DFT results

Q: What does r2SCAN give for CaIrSnZn in Amm2, orthorhombic?
A: The bulk modulus is 68 GPa.